DFT results

| Formula | Symmetry | Theory | Result |
|---|---|---|---|
| Na5Ti2F13 | C2/m | r²SCAN | dNN(Ti–F) 1.91 angstrom; dNN(Na–F) 2.26 angstrom |
| LaAu₂In₄ | Pnma | r²SCAN | dNN(Au–In) 2.81 angstrom; dNN(La–In) 3.32 angstrom |
| Sc₃Ru₂Pt | P4/mmm | r²SCAN | dNN(Sc–Ru) 2.73 angstrom; dNN(Sc–Pt) 2.83 angstrom |
| Tl₃USe₄ | P2/c | r2SCAN+rVV10 | dNN(U–Se) 2.69 angstrom; dNN(Tl–Se) 3.14 angstrom |
| ordered Cr₂Sn₀.₅Ge₀.₅C | P6̄m2 | r²SCAN | dNN(Cr–C) 2.04 angstrom; dNN(Cr–Ge) 2.65 angstrom; dNN(Cr–Sn) 2.89 angstrom |
| Sr₂PdAg₃Sb₄ | P4̄m2 | r2SCAN+rVV10 | dNN(Ag–Sb) 2.67 angstrom; dNN(Pd–Sb) 2.75 angstrom; dNN(Sr–Sb) 3.51 angstrom |
| Li2BaSnS4 | I-42m | r²SCAN | dNN(Sn–S) 2.40 angstrom; dNN(Li–S) 2.54 angstrom; dNN(Ba–S) 3.19 angstrom |
| Cs₃HgBr₆ | Cmc2₁ | r2SCAN+rVV10 | dNN(Hg–Br) 2.57 angstrom; minimum Br–Br interatomic distance 2.89 angstrom; dNN(Cs–Hg) 3.49 angstrom; dNN(Cs–Br) 3.61 angstrom |